Compound & Symmetry & Method & Real part ε$_{1}$ of the complex permittivity for 633 nm light & Imaginary part of the dielectric constant at a wavelength of 633 nm \\
\hline
hexagonal Rh$_{6}$EuSi$_{4}$ & P$\bar{6}$m2 & DFT-r2SCAN & 4.0 & 23 \\
cubic IrRuHfMg & F$\bar{4}$3m & DFT-r2SCAN & -4.0 & 17 \\